## triclinic Na4O5Te (P-1)
MACE-MPA-0 (machine-learned potential) results
unit cell volume (20 atoms): 259.1 Å³

## tetragonal tungsten monoboride
PBEsol results
unit cell volume (Z = 8): 164.5 Å³

## cubic BiCu (Fm-3m)
MACE-MPA-0 (machine-learned potential) results
cell volume: 179.9 Å³
number of formula units Z: 4
volume per atom: 22.49 Å³

## Pb4SnS4Te (R3m)
PET-OMat-S (machine-learned potential) results
cell volume V (hexagonal axes, 30 atoms): 846.3 Å³

## tetragonal ordered Sn0.8Ge0.2Te (I4)
HSE06 results
volume of the unit cell (20 atoms): 628.1 Å³

## hexagonal Nb6Se13Ti (P63/m)
r2SCAN+rVV10 results
cell volume V: 1722 Å³
number of atoms in the cell: 80

## triclinic As3Mg4Sb5 (P1)
PBEsol results
unit-cell volume: 382.5 Å³
number of formula units Z: 1

## FeRu3Pt4 (I4/mmm)
r²SCAN results
remark: not the ground state; doubtful
unit cell volume: 229.8 Å³
number of atoms in the cell: 16

## orthorhombic niobium dioxide bromide (NbO2Br) (Pnma)
r2SCAN+rVV10 results
volume of the unit cell (Z = 4): 276.8 Å³

## trigonal CNTa2V2 (P-3m1)
r²SCAN results
conventional cell volume (Z = 1): 73.19 Å³

## monoclinic CrLiO4V2 (C2/c)
r2SCAN+U results
unit-cell volume: 299.2 Å³
number of formula units Z: 4

## tetragonal GaPd12Sn3 (P4/mmm)
r²SCAN results
cell volume (Z = 1): 250.9 Å³

## orthorhombic Cu2GeHgS2Te2 (Fmm2)
PET-OMat-S (machine-learned potential) results
unit cell volume: 795.4 Å³
number of formula units Z: 4

## cubic GaPd3 (Pm-3m)
PBEsol results
volume of the conventional unit cell (Z = 1): 57.45 Å³
volume per atom: 14.36 Å³

## tetragonal AgY4Zn3 (P4/mmm)
r²SCAN results
cell volume: 183.3 Å³
number of formula units Z: 1

## monoclinic CdGeO5Sn (C2/c)
r²SCAN results
volume of the unit cell (32 atoms): 407.7 Å³
volume per atom: 12.74 Å³

## hexagonal BeNi3W2 (P63/mmc)
PBE results
unit cell volume (12 atoms): 141.5 Å³

## Li7O2I3 (I4/mmm)
r²SCAN results
unit cell volume (24 atoms): 408.5 Å³

## orthorhombic Pd2Si2Sr (Fddd)
r²SCAN results
cell volume V (40 atoms): 792.4 Å³
volume per atom: 19.81 Å³

## TaMoCN (P3m1)
PBEsol results
volume of the unit cell (Z = 2): 84.19 Å³

## orthorhombic Bi4O4Te3 (Amm2)
SevenNet-l3i5 (machine-learned potential) results
volume of the unit cell (22 atoms): 488.7 Å³

## triclinic GaSe2 (P-1)
PET-MAD-S 1.6+D3(BJ) (machine-learned potential) results
cell volume (6 atoms): 154.5 Å³
volume per atom: 25.75 Å³

## monoclinic AuBaO2 (C2/m)
LDA results
cell volume: 173.8 Å³
number of formula units Z: 2

## trigonal ordered Si0.25Ge0.75O2 (P3)
MACE-MPA-0+D3(BJ) (machine-learned potential) results
cell volume V (12 atoms): 207.7 Å³

## monoclinic Li3NaSe6Th2 (C2/m)
r²SCAN results
volume of the conventional unit cell: 597.1 Å³
number of formula units Z: 2

## orthorhombic Cd3IrTa4 (Pmmm)
PBEsol results
cell volume V (Z = 1): 139.1 Å³

## monoclinic Cs2Se3Si (C2/m)
r2SCAN+rVV10 results
unit cell volume (24 atoms): 868.1 Å³

## CaMgAu2Sn (I-4m2)
r²SCAN results
unit cell volume: 229.8 Å³
number of atoms in the cell: 10

## trigonal Ge2Pb2Y (P-3m1)
revPBE results
unit cell volume: 149.1 Å³
number of formula units Z: 1
volume per atom: 29.82 Å³

## MoSn (P63mc)
MACE-MPA-0 (machine-learned potential) results
conventional cell volume (8 atoms): 175.8 Å³
volume per atom: 21.98 Å³

## monoclinic Ag2BaS2SnTe2 (C2)
r2SCAN+SOC results
cell volume V: 480.9 Å³
number of atoms in the cell: 16

## monoclinic Br3IMgRb2 (C2/m)
PBEsol results
cell volume (14 atoms): 513.0 Å³
volume per atom: 36.64 Å³